{"compound": "Ni₂O₆SrTe", "space_group": "R3", "system": "at T = 300 K", "method": "r2SCAN+U", "third-order anharmonic force in classically sampled thermal configurations as a percent of the harmonic force": 15, "four-phonon percentage of the total scattering rate of heat-carrying phonons": 6, "100 × κC/(κP + κC)": 5}
{"compound": "GaSnZr", "space_group": "Cmcm", "method": "DFT (r2SCAN)", "Vzz at the Zr nucleus [×10²¹ V/m²]": -2.46, "Zr-site field-gradient asymmetry parameter": 0.41, "size of the Zr NMR quadrupolar coupling CQ [MHz]": 10.5, "position of the highest-frequency peak in the zirconium NQR spectrum [MHz]": 3.05, "Vzz at the Ga nucleus [×10²¹ V/m²]": 6.49, "Ga-site field-gradient asymmetry parameter": 0.64}
{"compound": "Au₂Bi₈Rh", "space_group": "C2/m", "method": "r2SCAN+rVV10", "N(EF) [per eV per atom]": 0.47}
{"compound": "TiGaSi", "space_group": "Cmcm", "system": "at 3 GPa", "method": "hybrid DFT (HSE06)", "lowest zone-centre optic mode frequency (negative when imaginary) [cm-1]": 113.2}